First-principles data

compound & symmetry & method & remark & result \\
\hline
Pb$_{9}$Cs$_{4}$ & I4mm & r²SCAN & - & unit-cell volume (26 atoms) 1241 Å³ \\
Re$_{2}$NaO$_{6}$ & P4/mmm & r²SCAN & - & volume of the conventional unit cell 109.1 Å³; number of formula units Z 1 \\
rhodochrosite (manganese carbonate) & - & PBEsol, at 300 K with vibrations, on the crystal relaxed again in that & - & unit cell volume (hexagonal axes) 304.2 Å³; number of atoms in the cell 30; volume per atom 10.14 Å³ \\
B2 MgLa & Pm$\bar{3}$m & PBEsol & - & cell volume 59.73 Å³; number of formula units Z 1 \\
Am$_{2}$Fe$_{2}$O$_{3}$Se$_{2}$ & I4/mmm & r²SCAN & - & cell volume V (18 atoms) 297.7 Å³ \\
Zr$_{4}$GaN$_{3}$ & P6$_{3}$/mmc & r²SCAN & - & unit cell volume (16 atoms) 225.1 Å³; volume per atom 14.07 Å³ \\
ordered ZrS$_{0.5}$Se$_{1.5}$ & Pmn2$_{1}$ & r2SCAN+rVV10 & - & unit cell volume (12 atoms) 304.2 Å³ \\
LiMnF4 & P1 & r2SCAN+U & - & volume of the conventional unit cell (Z = 3) 342.5 Å³; volume per atom 19.03 Å³ \\
MnZnGeO$_{4}$ & Pnma & r2SCAN+U & - & cell volume V (Z = 4) 329.0 Å³ \\
TaFeSe$_{3}$ & P2$_{1}$/m & r2SCAN+D3(BJ) & not the ground state & conventional cell volume 218.8 Å³; number of atoms in the cell 10 \\
Bi$_{6}$AuGa$_{3}$In$_{2}$ & P3m1 & LDA & - & unit cell volume (Z = 1) 388.8 Å³ \\
Co$_{4}$Lu$_{5}$Si$_{14}$ & P2$_{1}$/c & r²SCAN & - & unit cell volume 708.4 Å³; number of atoms in the cell 46; volume per atom 15.40 Å³ \\
ordered Ge$_{0.25}$Si$_{0.75}$O$_{2}$ & C2 & LDA & - & cell volume (24 atoms) 310.6 Å³; volume per atom 12.94 Å³ \\
Rh$_{3}$U$_{3}$Sb$_{4}$ & I$\bar{4}$3d & PBE & - & conventional cell volume (40 atoms) 886.8 Å³; volume per atom 22.17 Å³ \\
AlBe$_{4}$PSe$_{4}$ & Cmc2$_{1}$ & HSE06 & - & unit cell volume (Z = 4) 711.6 Å³ \\
BiSc$_{2}$S & Pmmn & PBEsol & - & cell volume V (8 atoms) 173.1 Å³ \\
PbBa$_{2}$Te$_{3}$ & Immm & r2SCAN+rVV10 & - & cell volume V (Z = 2) 482.8 Å³ \\
Mg2SeTe & R3m & r²SCAN & - & unit cell volume (hexagonal axes) 358.6 Å³; number of formula units Z 3 \\
SnOsVLi & F$\bar{4}$3m & PBEsol & - & unit cell volume 233.0 Å³; number of formula units Z 4 \\
Cd$_{3}$ZnO$_{2}$S$_{2}$ & C2 & PBEsol & - & unit cell volume 296.1 Å³; number of formula units Z 2 \\
Li6BaCa3P2N8 & P-3m1 & r²SCAN & - & unit-cell volume (20 atoms) 233.6 Å³ \\
AlCo$_{2}$Ti & P4/mmm & r²SCAN & - & volume of the unit cell 49.13 Å³; number of atoms in the cell 4; volume per atom 12.28 Å³ \\
MgCrZr2N4 & I-4m2 & r²SCAN & - & unit cell volume 176.2 Å³; number of formula units Z 2 \\
MnPt & P4/mmm & SevenNet-0 (machine-learned potential) & not the ground state & unit-cell volume (2 atoms) 30.40 Å³ \\